Simulation summary

1. Cs2Rb6Te3Se [Fmm2]: N12 cell volume 2479 Å³, number of atoms in the cell 48